Simulation summary

crystal & space group & case & theory & remark & result \\
\hline
cubic Ta3HfC4 & Pm-3m, No. 221 & - & r²SCAN & - & Eliashberg coupling constant λ 0.82; relative contribution of the three lowest phonon branches to λ 40 %; Tc 8.1 K; Tc (anisotropic) 8.7 K; superconducting transition temperature from the McMillan formula 9.4 K; superconducting transition temperature from the Allen–Dynes formula 9.9 K \\
orthorhombic HgAg2GeS2Te2 & Fmm2, No. 42 & Br_Te, 1 in every 8 substituted & HSE & - & substitution energy 0.2 eV \\
tetragonal Ga2NAs & P-4m2, No. 115 & shear strain of +3% between the [110] and [001] directions & GGA-PBEsol & - & lowest zone-center optical phonon frequency (negative if imaginary) 59.21 cm⁻¹ \\
tetragonal PrTeCl & P4/nmm, No. 129 & - & HSE & - & undoped conductivity σ divided by scattering time τ at 600 K 0.00031 ×10¹⁸ per Ω m s; undoped conductivity σ divided by scattering time τ at 900 K 0.014 ×10¹⁸ per Ω m s \\
hexagonal LaHBr2 & P6_3/mmc, No. 194 & holes in the valence band & r2SCAN with spin–orbit coupling & - & Seebeck coefficient at 300 K and a carrier concentration of 1e+18 cm⁻³ 680 uV/K; Seebeck coefficient at 300 K and a carrier concentration of 1e+19 cm⁻³ 482 uV/K; Seebeck coefficient at 300 K and a carrier concentration of 1e+20 cm⁻³ 290 uV/K; Seebeck coefficient at 300 K and a carrier concentration of 1e+21 cm⁻³ 132 uV/K \\
LaSc2Fe9 & R-3m & - & r²SCAN & - & magnetic moment 1.6 μB per atom \\
tetragonal Ga5YLa4 & P4/mmm, No. 123 & - & r²SCAN & - & unscreened plasma frequency 3.40 eV; root mean square (RMS) electron velocity on the Fermi surface 5.07 ×10⁵ m/s; ρ0λ product 26.1 ×10⁻¹⁶ Ω m²; lowest Drude plasma frequency 2.74 eV; largest intraband plasma frequency 3.69 eV; ρλ along the most favorable axis 21.7 ×10⁻¹⁶ Ω m² \\
orthorhombic barium metasilicate & - & - & r²SCAN & - & ∂Pa/∂T at constant strain at 300 K 2.7 MPa/K; thermal pressure slope ∂Pth/∂T along b at 300 K 2.7 MPa/K; c-axis thermal pressure coefficient at 300 K 1.4 MPa/K \\
rhombohedral ZrZnBi2O6 & R3, No. 146 & - & r²SCAN & elastically unstable & C11 165 GPa; C12 100 GPa; C13 32.0 GPa; C33 113 GPa; C44 18.0 GPa; C14 30.0 GPa \\
amorphous W57Ti35Zn8 & - & - & r²SCAN & a learned potential made the glass; some cells are partly ordered & harmonic heat capacity at 500 K 0.193 J/(g K); harmonic heat capacity at 600 K 0.194 J/(g K) \\
monoclinic AgTeO4 & P2_1/c, No. 14 & - & PBEsol+U & - & low-frequency dielectric constant 20 \\
orthorhombic Hf3O3N2 & Cmcm, No. 63 & V_Hf, Wyckoff site 4c, atomic coordinates 0, 0.19, 0.25 & r2SCAN with HSE06 band edges & - & emission bandwidth at 300 K for hole capture by a center of charge -1 0.74 eV \\
orthorhombic PdNiTe3 & Cmc2_1, No. 36 & - & r²SCAN & - & L* 82; color coordinate a* 2; CIELAB yellow-blue coordinate b* 6; chroma (C*ab) 6 \\
orthorhombic NdPS & Pnma, No. 62 & - & r²SCAN & - & shear elastic modulus 49.4 GPa; modulus of elasticity 123 GPa; lateral contraction ratio ν 0.24; calculated density 5.20 g/cm^3; bulk modulus under hydrostatic loading 79.8 GPa; universal anisotropy index A^U 0.38 \\
Mg2SnSiP4 & I-4 & holes & HSE06 with spin–orbit coupling & - & Seebeck coefficient at 300 K and a carrier concentration of 1e+18 cm⁻³ 572 uV/K; Seebeck coefficient at 300 K and a carrier concentration of 1e+19 cm⁻³ 379 uV/K; Seebeck coefficient at 300 K and a carrier concentration of 1e+20 cm⁻³ 207 uV/K; Seebeck coefficient at 300 K and a carrier concentration of 1e+21 cm⁻³ 83 uV/K \\
monoclinic SbP5O15 & P2_1/m, No. 11 & - & r2SCAN+rVV10 & - & energy per unit area required to peel a layer from the bulk 34.3 meV Å⁻²; E_exf 59 meV/atom; exfoliation energy without layer relaxation 42.2 meV Å⁻² \\
P21/c XeF3(10-1) on F-43m CdS(111)A & - & - & r2SCAN+rVV10 with HSE06 band edges & - & VBO (XeF3 − CdS) -0.871 eV; CBO (XeF3 − CdS) 1.25 eV \\
orthorhombic VBaO3 & C222_1, No. 20 & - & r2SCAN+U & - & depth of the other spin channel's band edge below the valence band maximum 1.49 eV; width of the fully spin-polarized energy window above the CBM 0.39 eV \\
monoclinic MnCrV2Si & Cm, No. 8 & - & r²SCAN & - & highest magnetic moment on any atom 2.84 μ_B; Js 0.00 T; Fermi-level spin polarization magnitude 0.00 %; energy advantage of parallel spin alignment over the best alternative arrangement -135 meV per magnetic atom \\
orthorhombic Sn7GeO16 & Immm, No. 71 & N_O, crystallographic site 8l, atomic coordinates 0, 0.19, 0.38 & r2SCAN with HSE06 band edges & further charges may be stable & emission bandwidth at 300 K for hole capture by a center of charge -1 0.63 eV \\
CaFe2Si4O12 & C2 & - & r2SCAN+U & - & C44 65.8 GPa; C55 56.8 GPa; C66 73.5 GPa; C15 15.5 GPa; C25 10.5 GPa; C35 8.3 GPa \\
orthorhombic AlGa2Pt2NiTi3 & Amm2, No. 38 & - & r²SCAN & - & largest sphere-integrated spin magnetic moment 0.40 μ_B \\
tetragonal ScYB12 & P4/mmm, No. 123 & - & r²SCAN & - & electron occupation of the 4d subshell per yttrium atom 1.6; barycentre of the filled part of the Y 4d band referenced to the Fermi energy -4.75 eV; electron occupation of the 3d subshell per scandium atom 1.5; barycentre of the filled part of the Sc 3d band referenced to the Fermi energy -2.77 eV; electron occupation of the 2p subshell per boron atom 2.5; barycentre of the filled part of the B 2p band referenced to the Fermi energy -6.13 eV \\
rocksalt lead selenide & - & - & r2SCAN+rVV10 & - & electron occupation of the 6s subshell per lead atom 1.9; VBM-referenced center of mass of the occupied Pb 6s partial DOS -7.59 eV; electron occupation of the 6p subshell per lead atom 1.6; electron occupation of the 4p subshell per selenium atom 4.6; VBM-referenced center of mass of the occupied Se 4p partial DOS -2.51 eV \\
amorphous 72.2SiO2-11.1Al2O3-16.7CaO (mol%) & - & - & r²SCAN & a learned potential made the glass & DC dielectric constant 5.760 \\
La0.7Zr0.3O1.65/4H-SiC interface & - & - & r2SCAN with hybrid band edges & a learned potential made the glass; this method failed a lab check: barrier for electrons & CBO (La0.7Zr0.3O1.65 − 4H-SiC) 0.298 eV \\
Ba2YZrO6 & Fm-3m & - & r²SCAN & - & Ba-site Vzz 0.00 ×10²¹ V/m²; Y-site Vzz 0.00 ×10²¹ V/m²; Zr-site Vzz 0.00 ×10²¹ V/m²; O-site Vzz -4.58 ×10²¹ V/m²; EFG asymmetry parameter η at the O site 0.00; size of the O NMR quadrupolar coupling CQ 2.84 MHz \\
Fm-3m LiH(100) on F-43m GaP(110) & - & - & r2SCAN+rVV10 with HSE06 band edges & - & VBO (LiH − GaP) -1.10 eV; CBO (LiH − GaP) 0.653 eV \\
AgNi(SO4)2 & P-1 & at 300 K & r2SCAN+U & - & a-axis lattice thermal conductivity of a single 100 nm grain 1.2 W/m·K; κL ∥ b (within one 100 nm grain) 1.1 W/m·K; κL ∥ c (within one 100 nm grain) 0.79 W/m·K \\
cubic Li2S(110)/rhombohedral BaTiO3(11-20) stack & - & - & r2SCAN+rVV10 with HSE06 band edges & - & VBO (Li2S − BaTiO3) 2.08 eV; CBO (Li2S − BaTiO3) 2.73 eV \\
cubic Ga6Ir7Zr4 & Im-3m, No. 229 & - & r²SCAN & - & C11 339 GPa; C12 138 GPa; C44 100 GPa \\
monoclinic Y6Ge2AsTe3 & C2/m, No. 12 & - & r2SCAN+rVV10 & - & Te 5p PDOS at EF (states/eV/Te atom) 0.046 \\